Formula	Symmetry	Case	Theory	Remark	Result	experiment
SrLaAgSe3	Cmcm	-	r2SCAN+rVV10	-	Vzz(La) 3.02 ×10²¹ V/m²; EFG asymmetry parameter η at the La site 0.39; modulus of the lanthanum nuclear quadrupole coupling e²Qq/h 15.0 MHz; highest pure quadrupole resonance frequency of lanthanum 3.17 MHz	-
DyAuPb	F-43m	holes	HSE	-	absolute Seebeck coefficient S(T = 600 K) at doping level N = 1e+18 cm⁻³ -22 μV/K; absolute Seebeck coefficient S(T = 600 K) at doping level N = 1e+19 cm⁻³ 10 μV/K; absolute Seebeck coefficient S(T = 600 K) at doping level N = 1e+20 cm⁻³ 140 μV/K; absolute Seebeck coefficient S(T = 600 K) at doping level N = 1e+21 cm⁻³ 49 μV/K	-
Eu3Ge5	Cmcm	-	r²SCAN	the magnetic order is undecided	maximum atomic magnetic moment μ_max 6.77 μ_B; magnetization 0.43 T; unsigned degree of spin polarisation at EF 9 %; lowest energy among non-FM spin configurations, referenced to FM -2 meV per magnetic atom	-
Mg3AsN	P4/mbm	electron carriers	r2SCAN+SOC	-	maximum PF/τ at room temperature 12 ×10¹⁰ W/(m K² s); maximum PF/τ at 600 K 38 ×10¹⁰ W/(m K² s); maximum PF/τ at 900 K 74 ×10¹⁰ W/(m K² s)	-
Ba2Mg4In3Sn	P-4m2	-	r²SCAN	-	Vzz(Ba) 3.02 ×10²¹ V/m²; EFG asymmetry parameter η at the Ba site 0.69; modulus of the barium nuclear quadrupole coupling e²Qq/h 17.2 MHz; highest pure quadrupole resonance frequency of barium 9.28 MHz; Vzz(Sn) -16.0 ×10²¹ V/m²; EFG asymmetry parameter η at the Sn site 0.00	-
YMo2B6	Immm	-	r²SCAN	-	volume per atom 10.3 Å^3/atom	-
Mn2CrTaO6	R3	at 300 K	r2SCAN+U	-	frequency below which phonons contribute 50% of κL in 100 nm grains 71 cm^-1; frequency below which phonons contribute 90% of κL in 100 nm grains 236 cm^-1	-
Y2Pt3ZnSn4	P-4m2	-	r²SCAN	-	Vzz(Y) 4.16 ×10²¹ V/m²; EFG asymmetry parameter η at the Y site 0.02; Vzz(Zn) -2.32 ×10²¹ V/m²; EFG asymmetry parameter η at the Zn site 0.00; modulus of the zinc nuclear quadrupole coupling e²Qq/h 6.85 MHz; highest pure quadrupole resonance frequency of zinc 2.06 MHz	-
magnesium orthosilicate	P-3m1	+3.6% uniaxial strain along [11-20], other dimensions held	vdW-DF2	-	calculated band-gap energy 4.29 eV	unstrained Mg2SiO4 (forsterite, Pnma): band gap = 8.8 eV (298 K, approximate value)
MnP-type nickel germanide	-	-	vdW-DF	-	density of states within about 0.4 eV of the Fermi energy 0.331 states/eV per atom	-
Ni21In14Sn5Sb2	P6/mmm	(0001) surface, slab: large	r²SCAN	-	meta-GGA (r2SCAN) adsorption energy for *H -0.66 eV; meta-GGA (r2SCAN) adsorption energy for *S -1.01 eV; E_ads(H) − E_ads(S) (r2SCAN) 0.35 eV	-
LaYV2O8	I-4m2	-	r²SCAN	-	ion-clamped dielectric constant 3.95; phonon contribution to the static permittivity 8.05; refractive index n 1.99; optical anisotropy Δn 0.196; sub-bandgap reflectance 0.109; electronic contribution to the polarizability 20.2 Å³ per formula unit	-
PrBi2O4I	P4/mmm	at 300 K	r²SCAN	-	frequency below which phonons contribute 50% of κL in 100 nm grains 70 cm^-1; frequency below which phonons contribute 90% of κL in 100 nm grains 281 cm^-1	-
Zn4MnTe5	Cm	-	HSE	-	calculated direct gap Eg^dir 2.49 eV; calculated band gap including spin-orbit coupling 2.28 eV	-
C16H14N2O3	P-1	-	r2SCAN+rVV10	-	number of electrons in occupied 2p states per N atom 3.5; VBM-referenced center of mass of the occupied N 2p partial DOS -6.04 eV	-
ZnSiSb2	I-42d	antimony on the zinc site	r2SCAN+rVV10 with HSE06 band edges	further charges may be stable	zero-phonon transition energy for electron capture by the q = 0 defect 0.60 eV; reorganization energy for electron capture by the q = 0 defect 0.39 eV; avg. phonon energy (e⁻ capture at q = 0) 9 meV; S (Huang–Rhys, lower bound) for e⁻ capture at q = 0 43.3; classical ΔEb for nonradiative electron capture at charge 0 0.03 eV	-
Ca2In8Bi	P4/mmm	-	r²SCAN	-	Vzz(Ca) 0.50 ×10²¹ V/m²; EFG asymmetry parameter η at the Ca site 0.00; modulus of the calcium nuclear quadrupole coupling e²Qq/h 0.496 MHz; highest pure quadrupole resonance frequency of calcium 0.106 MHz; Vzz(Bi) 34.6 ×10²¹ V/m²; EFG asymmetry parameter η at the Bi site 0.00	-
MnCrO3	P-1	-	r2SCAN+U	-	mean atoms-in-molecules (AIM) charge on Mn 1.82 e; mean atoms-in-molecules (AIM) charge on Cr 1.88 e; mean atoms-in-molecules (AIM) charge on O -1.23 e	-
InVO(PO4)	P-1	-	r2SCAN+U	-	square root of the per-axis mean-square displacement (MSD) of In at 298 K 0.078 angstrom; square root of the per-axis mean-square displacement (MSD) of V at 298 K 0.062 angstrom; square root of the per-axis mean-square displacement (MSD) of P at 298 K 0.061 angstrom; square root of the per-axis mean-square displacement (MSD) of O at 298 K 0.079 angstrom	-
Mg2TeSe	Cm	-	HSE	-	ion-clamped dielectric constant 4.64; refractive index n 2.15; optical anisotropy Δn 0.003; sub-bandgap reflectance 0.134; electronic contribution to the polarizability 15.4 Å³ per formula unit	-
SrLa2Se2S2	I212121	gap: HSE06, wavelength: 248, period: 100, width: 30, height: 140	r2SCAN with the gap of HSE06, with independent particles	-	248 nm refractive index (RI) of the film 2.79; Im(ñ) of the film at 248 nm 1.59	-
Ba2InGaS5	Cmc21	-	r2SCAN+rVV10	-	phonon free energy Fph(50 K) 32 meV atom⁻¹; phonon free energy Fph(100 K) 27 meV atom⁻¹; phonon free energy Fph(200 K) 7 meV atom⁻¹; phonon free energy Fph(298 K) -24 meV atom⁻¹; phonon free energy Fph(600 K) -161 meV atom⁻¹; phonon free energy Fph(1000 K) -403 meV atom⁻¹	-
ErSb2O4Cl	P4/mmm	-	r2SCAN shifted to the HSE06 gap	-	long-wavelength limit of the optical refractive index n∞ 2.30; ion-clamped dielectric constant 5.29; index of refraction at 589 nm 2.42; birefringence in the long-wavelength limit 0.098; Δn at 589 nm 0.058; photon energy hν at the 1 per micron onset of direct absorption 2.50 eV	-
BaNiIrSi2	I-4m2	on the lattice of BaPtIrSi2	r²SCAN	-	density of states within about 0.2 eV of the Fermi energy 0.529 states/eV per atom	-
BiAlPAs	Cm	-	GW (G₀W₀@r2SCAN)	-	calculated lowest direct band-gap energy E_dir 1.152 eV	-
Sc3Cu4Ge2Si2	Immm	-	r²SCAN	-	resistivity ρa at room temperature 12 μΩ cm; electrical resistivity along the b axis at room temperature 15 μΩ cm; electrical resistivity along the c axis at room temperature 28 μΩ cm	-
FrFe(CO3)2	R-3	-	r2SCAN+U	-	distance to the convex hull 0.0 meV atom⁻¹; density ρ 4.57 g/cm^3; heat of formation with spin-orbit effects included -1.716 eV/atom	-
Pt0.5Ni0.5Te2	P-3m1	statistically disordered mixed crystal	r2SCAN+rVV10	-	mixing energy 7.5 meV atom⁻¹; interaction parameter of mixing Ω_mix 0.090 eV per shared site; density ρ 8.84 g/cm^3; relative volume of mixing ΔV_mix/V_Vegard 0.6 %	-
NaLa(CO3)2 (010)	Pmc21	-	r²SCAN	-	E_surf 0.77 J/m^2	-
hafnon (hafnium silicate)	-	-0.5% uniaxial strain along [001]	GGA-PBEsol	-	calculated band-gap energy 5.30 eV	unstrained HfSiO4 (amorphous): band gap = 6.0 eV
CaPtZn4	F-43m	-	r²SCAN	-	mean atoms-in-molecules (AIM) charge on Ca 1.32 e; mean atoms-in-molecules (AIM) charge on Pt -1.21 e; mean atoms-in-molecules (AIM) charge on Zn -0.03 e	-
CoSn4 (001)	I41/acd	5.8 Å film	r²SCAN	-	calculated band-gap energy 0.00 eV	-